Computed values

Cs2AgAuCl4F2 (Fmmm, no. 69) by HSE06 hybrid DFT → volume of the conventional unit cell (40 atoms) 1171 Å³
Sc3GaO (Pm-3m, no. 221) by PET-OMAD-S (machine-learned potential) → volume of the conventional unit cell 79.44 Å³, number of atoms in the cell 5
FeTiO3 (R3c) by r²SCAN+rVV10 → volume of the conventional unit cell (hexagonal axes) 306.3 Å³, number of formula units Z 6
Zn2In3 (P4/mbm) by PET-OMat-S (machine-learned potential) → volume of the conventional unit cell (Z = 2) 229.8 Å³
NaCa8Mn15Sb16 (Cm) by r²SCAN+rVV10 → volume of the conventional unit cell 2097 Å³, number of atoms in the cell 80
SrRu2S4O2 (C2) by DFT (PBEsol) → volume of the conventional unit cell (18 atoms) 327.1 Å³
InBiSe2 (C2/c) by r2SCAN meta-GGA → volume of the conventional unit cell 456.7 Å³, number of atoms in the cell 16
Sc2Mo3O12 (Pbcn) by r²SCAN+U → volume of the conventional unit cell 1236 Å³, number of atoms in the cell 68
BaSrHf2O6 (R3m) by DFT (PBEsol) → volume of the conventional unit cell (hexagonal axes, 30 atoms) 420.2 Å³
SrPd3Ga9 (C2/m) by r2SCAN meta-GGA → volume of the conventional unit cell 444.9 Å³, number of formula units Z 2
Sr4Al7Ge16 (P-43n, no. 218) by r2SCAN meta-GGA → volume of the conventional unit cell 1252 Å³, number of atoms in the cell 54, volume per atom 23.18 Å³
La2RuAlO6 (P4/mmm) by DFT (PBE) → volume of the conventional unit cell (10 atoms) 118.0 Å³, volume per atom 11.80 Å³
Cu3ZnAl2 (P4/mmm, no. 123) by HISS → volume of the conventional unit cell (Z = 1) 77.80 Å³, volume per atom 12.97 Å³
MoW3 (Immm, no. 71) by HSE06 hybrid DFT → volume of the conventional unit cell 125.8 Å³, number of formula units Z 2
HfZrTiGeO8 (P2) by DFT (PBE) → volume of the conventional unit cell (Z = 1) 154.4 Å³
Al2BN2Sb (P3m1) by r²SCAN+rVV10 → volume of the conventional unit cell 159.7 Å³, number of formula units Z 2
Co4InTl (P-6m2, no. 187) by PET-OMat-S (machine-learned potential) → volume of the conventional unit cell (Z = 1) 86.94 Å³, volume per atom 14.49 Å³
ScVN2 (R-3m, no. 166) by DFT (PBEsol) → volume of the conventional unit cell (hexagonal axes) 114.6 Å³, number of formula units Z 3, volume per atom 9.552 Å³
Nb2OS5 (P-1, no. 2) by r²SCAN+rVV10 → volume of the conventional unit cell (16 atoms) 292.8 Å³
Cs2AgBr3 (Pnma, no. 62) by r²SCAN+rVV10 → volume of the conventional unit cell (Z = 4) 913.0 Å³
NaBaCaAgBr6 (R3, no. 146) by r2SCAN meta-GGA → volume of the conventional unit cell (hexagonal axes, Z = 3) 985.3 Å³, volume per atom 32.84 Å³
MgCuInTe2S (Cm, no. 8) by HISS → volume of the conventional unit cell 333.2 Å³, number of atoms in the cell 12
HfTaGe (P4/nmm) by PET-MAD-S 1.6 (machine-learned potential) → volume of the conventional unit cell 109.4 Å³, number of atoms in the cell 6
TlHoTe2 (R-3m, no. 166) by r²SCAN+rVV10 → volume of the conventional unit cell (hexagonal axes, 12 atoms) 406.2 Å³
Na2HfCl4Br2 (I4/m, no. 87) by r²SCAN+D3(BJ)-ATM → volume of the conventional unit cell 502.0 Å³, number of atoms in the cell 18
Nb3BC3 (Imm2, no. 44) by r2SCAN meta-GGA → volume of the conventional unit cell (14 atoms) 148.5 Å³
LiTiCo2 (Fm-3m, no. 225) by r2SCAN meta-GGA → volume of the conventional unit cell (16 atoms) 186.6 Å³
BaPbMgF6 (Cmcm) by HSE06 hybrid DFT → volume of the conventional unit cell (Z = 4) 520.4 Å³, volume per atom 14.45 Å³
C14H4I6N4 (P-1) by r²SCAN+D3(BJ)-ATM+SOC → volume of the conventional unit cell 529.5 Å³, number of atoms in the cell 28
Ta6V3O11 (P-3m1, no. 164) by r²SCAN+U → volume of the conventional unit cell (20 atoms) 229.6 Å³
YIn7N8 (Cm, no. 8) by r2SCAN meta-GGA → volume of the conventional unit cell (Z = 2) 508.8 Å³
NbW3S7Te (P3m1) by SCAN+rVV10 → volume of the conventional unit cell 230.1 Å³, number of formula units Z 1, volume per atom 19.18 Å³